Calculated properties

## monoclinic Co3NiAs4 [Pm]
r²SCAN + spin-orbit coupling results
magnetic hardness parameter: 2.16
bound on the energy product: 9 kJ/m³
spin magnetisation: 0.21 T

## orthorhombic TaW2MnB4 [Pmm2]
r²SCAN + spin-orbit coupling results
magnetic hardness parameter: 2.38
bound on the energy product: 31 kJ/m³
spin magnetisation: 0.39 T